## monoclinic C4H5GdN2O7S (P21/c, No. 14)
r2SCAN+rVV10 results
⟨q_Bader⟩(Gd): 2.30 e
⟨q_Bader⟩(C): 0.93 e
⟨q_Bader⟩(O): -1.36 e
⟨q_Bader⟩(N): -1.33 e
⟨q_Bader⟩(H): 0.42 e
⟨q_Bader⟩(S): 4.09 e

## monoclinic CuTe3TiTl (P21/m, No. 11)
r2SCAN+rVV10 results
mean atomic volume: 27 Å^3/atom

## rhombohedral AlGaSe6Zn3 (R3, No. 146), interstitial H atom, at the allowed chemical potentials that minimize its formation energy
r2SCAN with HSE06 band edges results
formation energy (E_F = E_g/2): 1.67 eV

## rhombohedral Se8SnTi4 (R-3m, No. 166)
r2SCAN results
Sn-site V_zz: -3.27 ×10²¹ V/m²
asymmetry parameter η of the Sn EFG tensor: 0.00